Simulation summary

Task: estimate the r2SCAN meta-GGA result for CaPd(CO3)2 in R-3, #148 (temperature: 300 K).
Answer: grain-interior phonon thermal conductivity parallel to a at 100 nm grain size 4.3 W/m·K, lattice thermal conductivity along the b axis within a single 100 nm grain 4.3 W/m·K and single-grain lattice thermal conductivity κ_l (c axis, 100 nm grain) 3.4 W/m·K